Calculated properties

Calculations on PbZn3Cs2Sb4 (C222, orthorhombic) with r²SCAN yield a crystal density of 5.73 g cm⁻³, a cohesion energy of 2.17 eV/atom and a N(EF) of 0.34 per eV per atom.
Calculations on TaTi3C4 (Pm-3m, cubic) with r²SCAN yield a crystal density of 7.43 g cm⁻³, a cohesion energy of 7.52 eV/atom and a N(EF) of 0.21 per eV per atom.